According to HSE06+SOC, electron carriers in BaPd(IO3)4 in P1 has a highest power factor normalised by the relaxation time at 300 K of 10 ×10¹⁰ W/(m K² s), a highest power factor normalised by the relaxation time at 600 K of 14 ×10¹⁰ W/(m K² s) and a highest power factor normalised by the relaxation time at 900 K of 13 ×10¹⁰ W/(m K² s).

According to r2SCAN+rVV10 with HSE06 band edges, a BeO (10-10)/BaMg2P2 (10-11) stack has a valence-band edge of BeO above that of BaMg2P2 of -4.25 eV and a conduction-band edge of BeO above that of BaMg2P2 of 3.58 eV.

According to r2SCAN, Ni12ZnAs3 in P4/mmm has an electric field gradient Vzz at Zn of 0.60 ×10²¹ V/m², a η of the EFG at Zn of 0.00, a modulus of the zinc nuclear quadrupole coupling e²Qq/h of 1.76 MHz and a highest pure quadrupole resonance frequency of zinc of 0.527 MHz.

According to r2SCAN, K3Y2HfS6 in C2/m has an ε″ (interband, 3 eV) of 0.48 and an ε″ (interband, 5 eV) of 3.7.

According to r2SCAN, Ti2Fe5AlB2 in P4/mbm has a 3d-projected local density of states at the Fermi level per eV per titanium atom of 0.31, a 3d-projected local density of states at the Fermi level per eV per iron atom of 0.96, a 3p-projected local density of states at the Fermi level per eV per aluminum atom of 0.076 and a 2p-projected local density of states at the Fermi level per eV per boron atom of 0.081.

According to r2SCAN, the (001) surface of α-TaO(PO4) has a specific surface energy of 0.62 J m-2.

At the r2SCAN level, Rh3Pb2Se2 in R-3m shows an unscreened intraband plasma energy of 2.61 eV, a minimum unscreened plasma energy over polarizations of 2.39 eV, a lowest plasmon frequency of 14.71 eV, a solar absorptance of an opaque sample of 48 %, a luminous transmittance of a 10 nm thick film of 30 % and a width of the hyperbolic region of 0.00 eV.

According to r2SCAN, Ca4IrGa in C2/c has an avg. Bader charge (Ca) of 1.21 e, an avg. Bader charge (Ir) of -2.24 e and an avg. Bader charge (Ga) of -2.61 e.